At the DFT-r2SCAN level, Se0.44As0.29Te0.27 glass (remark: a learned potential made the glass) shows a total dielectric constant (electronic + ionic) of 16.147.

At the DFT-r2SCAN level, amorphous Si45Ba30B18La7 oxide (remark: a learned potential made the glass) shows a total dielectric constant (electronic + ionic) of 8.726.

At the DFT-r2SCAN level, amorphous Ge30S40Se30 (remark: a learned potential made the glass) shows a total dielectric constant (electronic + ionic) of 6.594.

At the DFT-r2SCAN level, tin zinc oxide glass (Zn/(Sn+Zn) = 0.37) (remark: a learned potential made the glass) shows a total dielectric constant (electronic + ionic) of 14.516.

At the DFT-r2SCAN level, Ta0.9Pb0.1Ox glass (remark: a learned potential made the glass) shows a total dielectric constant (electronic + ionic) of 17.525.

At the DFT-r2SCAN level, amorphous Pb36Zr34Al30 oxide (remark: a learned potential made the glass) shows a total dielectric constant (electronic + ionic) of 17.519.

At the DFT-r2SCAN level, indium tin gallium oxide glass (Sn/(In+Sn+Ga) = 0.3, Ga/(In+Sn+Ga) = 0.12) (remark: a learned potential made the glass) shows a total dielectric constant (electronic + ionic) of 14.983.

According to DFT-r2SCAN, Si0.39B0.26Zn0.23Na0.12O1.46 glass (remark: a learned potential made the glass) has a total dielectric constant (electronic + ionic) of 5.554.

At the DFT-r2SCAN level, GeSiOx glass (Ge:Si = 92:8) (remark: a learned potential made the glass) shows a total dielectric constant (electronic + ionic) of 5.39.

According to DFT-r2SCAN, SiBH glass (atomic ratio Si:B:H = 12:60:28, ρ = 1.875 g/cm³) (remark: a learned potential made the glass) has a total dielectric constant (electronic + ionic) of 9.868.

At the DFT-r2SCAN level, Si0.56Al0.36Mg0.08O1.74 glass (remark: a learned potential made the glass) shows a total dielectric constant (electronic + ionic) of 5.608.